PBEsol+DMFT predicts that Ru7Al (No. 225) has an electronic heat capacity coefficient γ of 26.856 mJ/(mol K²).
PBEsol+DMFT gives IrCo4(001) surface (No. 139) (8.5 Å film) an electronic heat capacity coefficient γ of 151.20 mJ/(mol K²).
PBEsol+DMFT gives CuAl2-type Ta2Ni (No. 140) (+1.5% biaxial strain in the (001) plane) an electronic heat capacity coefficient γ of 7.680 mJ/(mol K²).
PBEsol+DMFT predicts that VWMoMn (No. 131) has an electronic heat capacity coefficient γ of 4.856 mJ/(mol K²).
PBEsol+DMFT gives BiCuO4 (No. 65) (+0.5% biaxial strain in the (001) plane) an electronic heat capacity coefficient γ of 9.348 mJ/(mol K²).
PBEsol+DMFT gives Mo2Ru3Ni (No. 187) (+6.75% shear strain between [11-20] and [1-100]) an electronic heat capacity coefficient γ of 20.802 mJ/(mol K²).
PBEsol+DMFT gives Ti3Fe6InGa2 (No. 71) an electronic heat capacity coefficient γ of 65.81 mJ/(mol K²).
PBEsol+DMFT gives NiAs-type NbS (+1.5% biaxial strain in the (10-10) plane) an electronic heat capacity coefficient γ of 3.862 mJ/(mol K²).
PBEsol+DMFT gives MgLaNi2P2(11-20) surface (No. 164) (4.0 Å film) an electronic heat capacity coefficient γ of 6.558 mJ/(mol K²).
PBEsol+DMFT predicts that TiIrPtNi (No. 47) has an electronic heat capacity coefficient γ of 11.592 mJ/(mol K²).
PBEsol+DMFT gives VTe2 (No. 164) an electronic heat capacity coefficient γ of 21.174 mJ/(mol K²).
PBEsol+DMFT predicts that NiGe(001) surface (No. 129) (19.2 Å film) has an electronic heat capacity coefficient γ of 3.554 mJ/(mol K²).
PBEsol+DMFT gives SrVO2H (P4/mmm) an electronic heat capacity coefficient γ of 30.665 mJ/(mol K²).
PBEsol+DMFT predicts that β-MoGe2 (I4/mmm) has an electronic heat capacity coefficient γ of 1.344 mJ/(mol K²).
PBEsol+DMFT gives Nb8Rh (I4/mmm) an electronic heat capacity coefficient γ of 20.448 mJ/(mol K²).
PBEsol+DMFT gives B2 RuAl an electronic heat capacity coefficient γ of 4.596 mJ/(mol K²).